DFT results

formula, symmetry, functional, result
intermetallic IrCuAl4, "P4/mmm, no. 123", PBEsol, cell volume V 99.56 Å³; number of atoms in the cell 6
Sn3SeTe2, "P-3m1, no. 164", PBEsol, unit cell volume (6 atoms) 176.4 Å³
molybdenum mononitride, "P6_3/mmc, no. 194", r²SCAN, cell volume V (Z = 4) 79.89 Å³
Bi2Se2Te, "I4/mmm, no. 139", PBEsol, cell volume V (10 atoms) 293.6 Å³